We ran MS-PBEl on AlB$_{3}$N$_{3}$P (No. 160) and found that its DOS within ~0.2 eV of E$_{F}$ is 0.063 states/eV per atom.